Simulation summary

Compound  Space group  System  Functional  Highest phonon energy ħω_max [meV]
CaRh2Ge2  I4/mmm, no. 139  -  r²SCAN  33
zirconium molybdate  C2/m, no. 12  free carriers (electrons)  PBEsol on HSE06 bands+SOC  124
MoN  P63/mmc  -  r²SCAN  76
stibnite Sb2S3  Pnma  electrons  PBEsol on HSE06 bands+SOC  42